First-principles data

GaH<sub>2</sub>K (Cmcm) by r²SCAN+SOC → 900 K intrinsic carrier concentration 1e+16 per cm³
N<sub>8</sub>NbTi<sub>7</sub> (Fm-3m) by r2SCAN meta-GGA → NN Ti–N separation 2.10 angstrom, NN Nb–N separation 2.16 angstrom
Ta<sub>2</sub>VW<sub>5</sub> (I4/mmm) by r2SCAN meta-GGA → incompressibility 274 GPa
BaGa2Se2S2 (Cccm) by r²SCAN+rVV10 → Ba a-axis RMS displacement at 298 K 0.141 angstrom, root mean square displacement (RMSD) of Ba along the crystallographic b axis at 298 K 0.112 angstrom, 298 K rms displacement ⟨u_c²⟩^(1/2) of barium atoms 0.106 angstrom, Ga a-axis RMS displacement at 298 K 0.088 angstrom, root mean square displacement (RMSD) of Ga along the crystallographic b axis at 298 K 0.114 angstrom, 298 K rms displacement ⟨u_c²⟩^(1/2) of gallium atoms 0.121 angstrom